Calculated properties

compound, symmetry, system, method, remark, result
Ho6Zn23, Fm-3m, -, r²SCAN, "metallic, and in good metals electrons carry most of the heat", Pugh ratio (K/G) 1.77; longitudinal sound velocity 4.25 km s⁻¹; shear-wave speed cs 2.42 km s⁻¹; average sound speed v_avg 2.69 km s⁻¹; Debye temperature TD 312 K; minimal lattice thermal conductivity (k_min) 0.77 W m-1 K-1
hexagonal NaBaP, "P-62m, no. 189", T = 300 K, r²SCAN+rVV10, -, phonon frequency below which 50% of the heat is carried 43 cm-1; phonon frequency below which 90% of the heat is carried 133 cm-1
monoclinic Sc4CNSe2, "P2/m, no. 10", "tantalum substitutional on scandium (Ta_Sc) (next to 2 C and 1 N), 1-in-16 replacement", HSE06, -, density of states within about 0.4 eV of the Fermi energy 0.186 states/eV per atom
CoNiAgIr, Pmm2, "+1% uniaxial strain along [010], other dimensions held", LDA, -, total magnetic moment per atom 0.64 Bohr magnetons per atom
tetragonal Hf3Sc3Mn2Ru4, "I4/mmm, no. 139", -, MACE-MPA-0 (machine-learned potential), -, formation energy from the elements -0.50 eV atom⁻¹
rhombohedral Fe2SiO4, "R-3, no. 148", -, r²SCAN+U, -, average electron effective mass 5.90 m_0
monoclinic Sn2P2Se6, "P21/c, no. 14", "iodine substitutional on selenium (I_Se), Wyckoff site 4e at 0.1, 0.19, 0.94, growth conditions giving the lowest defect formation energy", r²SCAN+rVV10 with HSE06 band edges, -, defect formation energy of the +1 charge state for EF at the valence band edge 0.72 eV; defect formation energy of the -1 charge state for EF at the valence band edge 2.88 eV
tetragonal Zr5Mn4Fe, "P4/mmm, no. 123", -, r²SCAN, -, "optical dielectric constant (real part, 633 nm) -1.2; imaginary permittivity ε″ at 633 nm 12"
tetragonal VAu6Zn, "P4/mmm, no. 123", -, rMS-RPBEl, doubtful: it includes the strain energy of another functional's geometry, formation energy from the elements -0.10 eV atom⁻¹
Cs4PaO2(CO3)3, C2/c, -, r²SCAN, -, ΔE_hull 0.0 meV per atom; cohesive energy per atom 5.46 eV atom⁻¹; density ρ 4.44 g/cm3; energy of formation including the spin-orbit interaction -2.145 eV atom⁻¹
Sc3Ir4In, R-3m, -, r²SCAN, -, density of states at the Fermi energy 0.034 per eV per atom
HfTa3C4, Pm-3m, -, r²SCAN, -, color coordinate L* 71; CIELAB a* 13; b* (CIELAB color) 22; chroma in the CIE L*a*b* colour space 25